| compound | symmetry | functional | result |
|---|---|---|---|
| KPb2TiBr8 | P-1, no. 2 | r2SCAN+U+rVV10 | DOS effective mass m_d* of the conduction band 2.5 m0; effective density of states in the conduction band at 300 K 9.7e+19 per cm³; splitting between the lowest CB and the next like-spin CB 0.04 eV; separation between E_c↑ and E_c↓ 0.49 eV; hole mass 7.1 m0; hole DOS mass m_dh 5.8 m0 |
| Fr2Ni3Se4 | Fmmm, no. 69 | r2SCAN+rVV10 | DOS effective mass m_d* of the conduction band 3.2 m0; effective density of states in the conduction band at 300 K 1.4e+20 per cm³; energy of the next conduction band above the lowest one 0.31 eV; hole mass 1.7 m0; hole DOS mass m_dh 4.6 m0; valence band effective density of states N_v at 300 K 2.5e+20 per cm³ |
| Sr2BiGaO6 | I4/m, no. 87 | r²SCAN | DOS effective mass m_d* of the conduction band 0.34 m0; effective density of states in the conduction band at 300 K 5e+18 per cm³; hole mass 2.2 m0; hole DOS mass m_dh 9.3 m0; valence band effective density of states N_v at 300 K 7.1e+20 per cm³; splitting of the top two valence bands 0.00 eV |
| CsAsSe2 | Pbca, no. 61 | r2SCAN+rVV10 | DOS effective mass m_d* of the conduction band 2.3 m0; effective density of states in the conduction band at 300 K 9e+19 per cm³; energy of the next conduction band above the lowest one 0.00 eV; hole mass 0.98 m0; hole DOS mass m_dh 0.99 m0; valence band effective density of states N_v at 300 K 2.5e+19 per cm³ |